Simulation summary

[r²SCAN] SrHf7O15 (P-1, triclinic): calculated band gap Eg = 4.75 eV
[r²SCAN] Y3Mg3PtCu2 (P-62m): formation energy = -0.45 eV/atom
[r²SCAN] Chevrel-phase BaMo6S8, dilute Pd dopant (remark: it replaces Mo): enthalpy of dissolution per solute atom at saturation = 1.18 eV, volume difference relative to the pure host = -3.0 Å³ per solute atom
[r²SCAN] Ag3Zn2Al (Cmmm): density of states at the Fermi level = 0.20 per eV per atom
[r2SCAN+SOC] ordered In0.75Al0.25Sb (I-42m, tetragonal) (remark: The undoped crystal's own electrons and holes change the coefficient by 10 μV/K or more up to 10¹⁸ per cm³ at 600 K and up to 10¹⁹ at 900 K, and the second set's often at heavier doping and lower temperature too. Those values, of which some even have their sign reversed, hang on the gap, and on giving electrons and holes the same relaxation time. r2SCAN usually makes a gap too narrow. HSE06 gives these bands a gap of 0.64 eV): S_undoped(300 K) with DOS scattering = -628 uV/K, S_undoped(600 K) with DOS scattering = -300 uV/K, S_undoped(900 K) with DOS scattering = -202 uV/K
[r²SCAN] LiYb(CN2)2 (Pbcn, orthorhombic): conduction-band density-of-states effective mass = 7.6 m₀, NC (300 K) = 5.2e+20 cm⁻³, energy of the next same-spin conduction band above the lowest conduction band = 0.00 eV, separation between Ec↑ and Ec↓ = 3.80 eV, hole effective mass = 1.8 m₀, effective hole mass for density of states calculations = 1.1 m₀
[r²SCAN] Y3GaS2 (Immm): stiffness coefficient c11 = 141 GPa, stiffness coefficient c12 = 22.7 GPa, stiffness coefficient c13 = 75.5 GPa, stiffness coefficient c22 = 192 GPa, stiffness coefficient c23 = 24.9 GPa, stiffness coefficient c33 = 148 GPa
[GGA-PBEsol] Sc4Ir2Au (R-3m, rhombohedral): minimum optical phonon frequency ω_min at the Γ point (imaginary modes negative) = 82.57 cm^-1, basal-plane resistivity due to electron-phonon scattering at 300 K = 17.22 μΩ·cm, phonon-limited electrical resistivity ρc at 300 K = 18.87 μΩ·cm, electron-phonon coupling constant λ = 0.226, mean free path of electrons at 300 K = 9.571 nm
[r²SCAN] CoC4N6 (Pnnm, orthorhombic): E above hull = 333 meV per atom, cohesive energy of the solid = 5.49 eV/atom, density = 2.02 g cm⁻³
[HSE] ZrOsCoGa (F-43m), on the lattice of ZrFeCoGa: magnetization M = 0.00 μB per atom
[r2SCAN+SOC] C4H14Li2O12P4 (C2/c, monoclinic), free holes: peak relaxation-time-normalized power factor at 300 K = 9.8 ×10¹⁰ W/(m K² s), peak relaxation-time-normalized power factor at 600 K = 13 ×10¹⁰ W/(m K² s), peak relaxation-time-normalized power factor at 900 K = 13 ×10¹⁰ W/(m K² s)
[r²SCAN] ordered In0.25Al0.75As (P-43m, cubic), In(3d) photoemission peak, reference: indium, in space group 139: binding energy below the valence band edge = 443.63 eV, XPS chemical shift = -0.27 eV, initial-state shift = -0.86 eV, final-state relaxation component of ΔBE = 0.59 eV